[HSE06 + spin-orbit coupling] (H3O)LiSO4 (Pna21), holes (remark: The holes are so heavy that they may hop rather than move in bands, which the calculation assumes): highest power factor normalised by the relaxation time at 300 K = 7.6 ×10¹⁰ W/(m K² s), highest power factor normalised by the relaxation time at 600 K = 8.1 ×10¹⁰ W/(m K² s), highest power factor normalised by the relaxation time at 900 K = 6.8 ×10¹⁰ W/(m K² s)
[r2SCAN] ScZnAl2 (No. 123): ωp (E ∥ a) = 5.5 eV, plasma frequency ωp along c = 5.8 eV
[HSE06+BSE] MgZnAl4O8 (Amm2): binding energy Eb of the lowest-energy direct exciton = 0.918 eV, lowest optically allowed excitonic transition energy = 5.318 eV, 589 nm reflectivity = 8.250 %, index of refraction at 589 nm = 1.806
[PET-OMat-S+D3(BJ) (machine-learned potential)] WSSe (P3m1), +0.75% biaxial strain in the (0001) plane: atomic volume = 18.9 A^3/atom
[r2SCAN+rVV10] ordered Hg0.125Cd0.875Te(110) (No. 216), terminated by half a layer of Cd4Te4 over HgCd3Te4: E_surf = 0.43 J m-2
[r2SCAN] CaRh5Sb2 (No. 71): elastic tensor component C44 = 40.6 GPa, elastic tensor component C55 = 77.2 GPa, elastic tensor component C66 = 43.9 GPa
[PBEsol] V6CoPd (No. 200): formation energy per atom = -0.18 eV/atom
[HSE06] Ga6Al2P4SbAs3 (No. 8): effective mass of electrons = 0.13 m₀
[r2SCAN] Ti3ON (R-3), (01-15) surface: work function φ = 3.20 eV
[r2SCAN with HSE06 band edges] SrZn2O3 (No. 71), N substituting for O, 4j site at (0.5, 0, 0.2), most favorable growth conditions for the defect: charge-state +2 formation energy (EF at the VB maximum) = 1.94 eV, charge-state +1 formation energy (EF at the VB maximum) = 1.76 eV, charge-state 0 formation energy (EF at the VB maximum) = 2.41 eV, charge-state -1 formation energy (EF at the VB maximum) = 3.68 eV
[r2SCAN + spin-orbit coupling] bismuth disulfide (No. 12), electrons in the conduction band (remark: The undoped crystal's own electrons and holes change the coefficient by 10 μV/K or more up to 10¹⁸ per cm³ at 900 K, and the second set's often at heavier doping and lower temperature too. Those values hang on the gap, and on giving electrons and holes the same relaxation time. r2SCAN usually makes a gap too narrow. HSE06 gives these bands a gap of 1.23 eV): maximum PF/τ at 300 K with a Seebeck coefficient of at least 100 μV/K in magnitude = 6.6 ×10¹⁰ W/(m K² s)
[r2SCAN+rVV10] P42/mnm TaO2(100) on P63/mmc MoSe2(0001): shortest film–substrate distance = 3.14 Å, interfacial dipole energy = -0.01 eV